DFT results

## ordered In0.75Ga0.25P (space group R3m)
PET-OMat-S (machine-learned potential) results
unit cell volume (hexagonal axes, 24 atoms): 601.3 Å³
volume per atom: 25.05 Å³

## U2PN2 (space group P-3m1)
r²SCAN results
unit cell volume: 82.60 Å³
number of formula units Z: 1
volume per atom: 16.52 Å³

## rock salt tin selenide
PET-MAD-S 1.6 (machine-learned potential) results
unit cell volume: 219.4 Å³
number of atoms in the cell: 8

## Au2CaSi2 (space group I4/mmm)
PBEsol results
unit cell volume: 185.2 Å³
number of atoms in the cell: 10

## Ba3Se4I2 (space group C2/c)
r²SCAN+rVV10 results
unit cell volume (Z = 4): 1291 Å³

## FeSi4P4 (space group P1)
r²SCAN+rVV10 results
unit cell volume: 142.3 Å³
number of formula units Z: 1

## Cu2MnSiO4 (space group I-42m)
r²SCAN+U results
unit cell volume: 185.1 Å³
number of atoms in the cell: 16

## Be2BaCl6 (space group P-1)
r²SCAN+rVV10 results
unit cell volume (9 atoms): 210.9 Å³